Computed values

tolovkite (IrSSb) by HSE06 with spin-orbit coupling where it matters, at 300 K → HSE06 electron DOS mass 3.89 mₑ